{"compound": "Cs2SiO2S", "space_group": "C2/m", "method": "derived from AFQMC on cohesion (with the RPA's size correction)", "correlation contribution to E_coh [eV/atom]": 1.63}